Simulation summary

## SrCa$_2$F$_6$ (space group P$\bar{3}$m1), ion: Mn2+
r2SCAN+U, scaled to measurement results
Mn²⁺ luminescence energy from r2SCAN+U: 2.47 eV